1. TiCu2As2 (P-3m1, no. 164), in the unit cell of Cu2HfAs2: r²SCAN calculated band gap 0.00 eV
2. Zn5NiO6 (C2/m): HSE06 calculated band gap 2.69 eV
3. BiAgMg (F-43m, no. 216): HSE06 calculated band gap 0.00 eV
4. Rh5Au (P4/mmm): LDA calculated band gap 0.00 eV
5. C14H10N4O4 (P-1), at 1 GPa: HISS calculated band gap 4.65 eV
6. CuPbAsS3 (Pmn21, no. 31): r2SCANh calculated band gap 1.67 eV; vs experiment: band gap = 1.31 eV (orthorhombic)
7. Hf4Ba5S13 (I4/mmm, no. 139): HSE06 calculated band gap 1.40 eV
8. SnCa2GeAs4 (I-4, no. 82): TM (remark: doubtful: it relaxed to a cell whose proportions differ from the given one's by over 8%) calculated band gap 0.41 eV
9. ordered PbS0.2Te0.8 (R-3m, no. 166), +2.25% (11-20) biaxial strain: AK13 calculated band gap 1.46 eV
10. Pd2FeMn (I4/mmm, no. 139), in the unit cell of TiFePd2: r²SCAN calculated band gap 0.00 eV
11. Zr3Ag2AuAl3 (P-62m): rMS-RPBEl calculated band gap 0.00 eV
12. Bi2ScLiCs2 (Ibam, no. 72): HSE06 calculated band gap 1.44 eV